DFT results

- Cr2DySi2 (I4/mmm, #139), (001) slab, top layer a half layer of Dy, then Si: r2SCAN meta-GGA (remark: 4f moments left out) sphere-integrated magnetic moment of the topmost chromium atoms 2.90 μ_B
- TaFeSr2O6 (P21/c, #14), (010) slab, top layer 2 O, then Sr2FeTaO2: r²SCAN+U sphere-integrated magnetic moment of the topmost iron atoms 3.66 μ_B
- NpAl2 (Fd-3m), (100) surface, ending in half a plane of Al over Np: r2SCAN meta-GGA sphere-integrated magnetic moment of the topmost neptunium atoms 4.07 μ_B
- potassium hexafluoroiridate(V) (KIrF6) (R-3, #148), (02-21) slab, top layer F, then a half layer of K and F: r2SCAN meta-GGA sphere-integrated magnetic moment of the topmost iridium atoms 0.88 μ_B
- CuMnTe4 (P2/m), (100) surface, ending in Te over Te and CuMn: r²SCAN+rVV10 sphere-integrated magnetic moment of the topmost manganese atoms 3.84 μ_B
- manganese(II) carbodiimide (MnCN2) (R-3m, #166), (01-12) slab, top layer N, then MnC: r2SCAN meta-GGA sphere-integrated magnetic moment of the topmost manganese atoms 4.10 μ_B
- Fe2YbGe2 (I4/mmm, #139), (101) slab, top layer a half layer of Yb, then Fe: r2SCAN meta-GGA sphere-integrated magnetic moment of the topmost iron atoms 2.62 μ_B
- β-copper(II) diphosphate, (110) slab, top layer O, then O and Cu: r2SCAN meta-GGA sphere-integrated magnetic moment of the topmost copper atoms 0.65 μ_B
- Cr2MnSe6 (C2/m, #12), (20-1) slab, top layer 3 Se, then MnCr2: r²SCAN+rVV10 sphere-integrated magnetic moment of the topmost chromium atoms 2.69 μ_B, sphere-integrated magnetic moment of the topmost manganese atoms 3.23 μ_B
- VMgO2 (R-3m, #166), (10-110) slab, top layer O, then MgV: r²SCAN+U sphere-integrated magnetic moment of the topmost vanadium atoms 1.42 μ_B
- Cs4MnAs2S8 (P-1), (001) surface, ending in Cs over MnS: r²SCAN+rVV10 sphere-integrated magnetic moment of the topmost manganese atoms 4.18 μ_B
- Ti2In5 (P4/mbm), (110) surface, ending in 2 In (out of TiIn2) over Ti (out of TiIn2) and 2 In: r2SCAN meta-GGA sphere-integrated magnetic moment of the topmost titanium atoms 1.03 μ_B
- CuC4N2H4Cl2 (C2/m, #12), (100) slab, top layer 2 H, then Cl: r²SCAN+rVV10 sphere-integrated magnetic moment of the topmost copper atoms 0.61 μ_B